formula; symmetry; system; functional; remark; result
Cs2SnTe3; P-1, No. 2; (100)-oriented surface; r2SCAN; -; surface energy 0.11 J/m2
Y2Co2Ni15; R-3m, No. 166; -; r2SCAN; -; "mean Bader basin volume (Y) 13.9 Å³; mean Bader basin volume (Co) 11.4 Å³; mean Bader basin volume (Ni) 12.2 Å³"
Zr3O; R32; -; r2SCAN; -; bulk modulus 141 GPa
Ta2TeSe8; I422, No. 97; -; r2SCAN+rVV10; -; "plasma frequency 1.19 eV; rms Fermi velocity 4.17 ×10⁵ m/s; resistivity times mean free path 160 ×10⁻¹⁶ Ω m²; lowest plasma frequency 0.38 eV; highest plasma frequency 1.99 eV; resistivity times mean free path along best axis 58.4 ×10⁻¹⁶ Ω m²"
HfZrSnSe6; P312, No. 149; biaxial ε∥ = -0.5%, (0001) plane; HSE06+D3(BJ); -; "calculated smallest direct gap 0.632 eV; mean in-plane stress, positive in tension -0.753 GPa; energy relative to the unstrained cell 0.629 meV/atom"
LaMg2AuGa; I4mm, No. 107; -; r2SCAN; -; "reflectance (450 nm) 58 %; reflectance (550 nm) 62 %; reflectance (633 nm) 64 %; reflectance (650 nm) 63 %"
RhH2Cl6; C2/c, No. 15; -; HSE06; -; calculated band gap 1.25 eV
Y2Ni3GaGe4; P-4m2, No. 115; -; r2SCAN; -; "unscreened plasma energy of free electrons 4.48 eV; least unscreened plasma energy over polarisations 2.98 eV; lowest plasmon 16.45 eV; sunlight absorbed by an opaque piece 46 %; daylight through a 10 nm film 26 %; width of hyperbolic range 0.00 eV"
MgNiAl3; P2_1/m, No. 11; -; r2SCAN; -; "permittivity at 633 nm (ε1) -7.1; permittivity at 633 nm (ε2) 27"
ordered Rb0.5Na0.5Tl2; P6/mmm, No. 191; -; r2SCAN; -; "unscreened plasma energy of free electrons 3.60 eV; least unscreened plasma energy over polarisations 2.00 eV; lowest plasmon 9.11 eV; plasmonic quality −ε1/ε2 at 633 nm 0.44; sunlight absorbed by an opaque piece 41 %; daylight through a 10 nm film 29 %"
Cu2As2Se5; C2/m, No. 12; -; r2SCAN+rVV10; -; "interband ε2 (3 eV) 7.4; interband ε2 (5 eV) 7.5"
LaRhNiP2; I-4m2; -; HSE06; -; calculated band gap 0.00 eV
Mn3ZrS5; C2/m, No. 12; -; r2SCAN+rVV10; -; "density 4.03 g/cm³; energy above competing phases 32 meV/atom; cohesive energy 4.83 eV/atom"
ordered Sb2Se1.5S1.5; P2_1/m, No. 11; -; r2SCAN+rVV10; -; "mean on site force constant (Sb) 106 N/m; mean on site force constant (Se) 96 N/m; mean on site force constant (S) 91 N/m"
NaSn2As2; R-3m, No. 166; -1.5% [1-100] uniaxial strain; PBEsol; -; "density of states within about 0.2 eV of the Fermi level 0.320 states/eV per atom; energy relative to the unstrained cell 1.228 meV/atom; uniaxial stress, positive in tension -1.024 GPa"
KYBeF6; P21/m; -; r2SCAN shifted to the HSE06 gap; -; "refractive index at 589 nm (at 54° from a) 1.44; refractive index at 589 nm (at 31° from c) 1.45; refractive index at 589 nm (along b) 1.45"
Zr3Ni on amorphous HfSiO4; -; -; r2SCAN with HSE06 band edges; "a learned potential made the glass; doubtful"; hole barrier 4.80 eV
ZnIn2GeN4; I-42m; -; DD-RSH-CAM with spin-orbit coupling; -; calculated excess of the least direct gap over the band gap by DD-RSH-CAM 0.00 eV
ordered Mg0.5Hg0.5S; I-42d, No. 122; -; r2SCAN; -; distance to the next valence band 0.00 eV
SrZn3In; I4mm, No. 107; -; r2SCAN; -; lowest optical phonon at the zone centre (negative if imaginary) 40.09 cm⁻¹
Y2WCrC3; Cm, No. 8; -; r2SCAN; metallic, and in good metals electrons carry most of the heat; "bulk over shear modulus 1.92; longitudinal sound speed 5.85 km/s; transverse sound speed 3.24 km/s; mean sound speed 3.61 km/s; Debye temperature 443 K; minimum lattice thermal conductivity 1.2 W/(m K)"
TlPuO; P4/nmm; -; r2SCAN; -; "plasma frequency 3.05 eV; rms Fermi velocity 2.91 ×10⁵ m/s; resistivity times mean free path 21.5 ×10⁻¹⁶ Ω m²; lowest plasma frequency 1.59 eV; highest plasma frequency 3.57 eV; resistivity times mean free path along best axis 16.1 ×10⁻¹⁶ Ω m²"
Ba3Ca2Mg2Au4; P-3m1, No. 164; -; r2SCAN; -; "states at the Fermi level per eV per atom of its element (Ba 5d) 0.83; states at the Fermi level per eV per atom of its element (Ca 3d) 0.29; states at the Fermi level per eV per atom of its element (Au 5d) 0.031"
ordered Sn0.125Ge0.875Te; R3m, No. 160; electron transport; r2SCAN + SOC; The undoped crystal's own electrons and holes change the coefficient by 10 μV/K or more up to 10¹⁹ per cm³ at 600 K and up to 10¹⁹ at 900 K, and the second set's often at heavier doping and lower temperature too. Those values, of which some even have their sign reversed, hang on the gap, and on giving electrons and holes the same relaxation time. r2SCAN usually makes a gap too narrow. HSE06 gives these bands a gap of 0.53 eV; "highest power factor over relaxation time (300 K) 24 ×10¹⁰ W/(m K² s); highest power factor over relaxation time (600 K) 85 ×10¹⁰ W/(m K² s); highest power factor over relaxation time (900 K) 160 ×10¹⁰ W/(m K² s)"